MACE-MPA-0 (machine-learned potential) predicts that Fe4GaAlB4 [Cmmm, orthorhombic] has a cell volume V (20 atoms) of 176.3 Å³. DFT (LDA) gives B1 indium(II) selenide a cell volume V of 191.4 Å³, a number of formula units Z of 4 and a volume per atom of 23.92 Å³. DFT-r2SCAN predicts that Pr2ZnGeO6 [R-3] has a cell volume V (hexagonal axes) of 352.2 Å³ and a number of atoms in the cell of 30. DFT-PBEsol predicts that Au2Cu4Sn3 [C2/m, monoclinic] has a cell volume V (18 atoms) of 314.6 Å³.